DFT results

formula; symmetry; system; functional; cleavage energy [J/m2]
As2Te3; No. 12; two-dimensional (2D) nanosheet, layer count 4; PBE+D3(BJ); 0.6
3R-MoSe2; -; two-dimensional (2D) nanosheet, layer count 3; PBE+D3(BJ); 0.6